compound, space group, method, result
Li2AlBS4, I-4, r2SCAN meta-GGA, unit cell volume (Z = 2) 277.8 Å³
Ba4Cu2AsP, P2/m, r2SCAN meta-GGA, unit cell volume (8 atoms) 300.6 Å³; volume per atom 37.58 Å³
tetragonal Li₂HOCl, P4mm, SevenNet-l3i5+D3(BJ) (machine-learned potential), unit cell volume 54.62 Å³; number of atoms in the cell 5
hexagonal close-packed iridium, -, PET-OMat-S (machine-learned potential), unit cell volume 29.13 Å³; number of atoms in the cell 2